Computed values

r2SCAN meta-GGA gives hexagonal Ge₄Rh₆Y (#187) a mass per unit volume of 9.80 g/cm^3, a decomposition energy ΔE_d (compound minus competing phases) of -37 meV/atom, a cohesive energy E_c of 5.53 eV/atom and a total DOS at the Fermi energy of 0.35 per eV per atom.
optB88-vdW gives In4NSb3 (Pmm2) a V/N of 30.5 Å³ per atom.
r²SCAN+rVV10 predicts that rhombohedral ILiPbSe (#160) has an electron effective mass in the ab plane of 0.41 mₑ and an electron effective mass along the c axis of 0.26 mₑ.
r2SCAN meta-GGA predicts that Va(Co) (q = 0) in orthorhombic CoNiSi (#62) (under cobalt-rich conditions) has an energy of formation of 0.93 eV.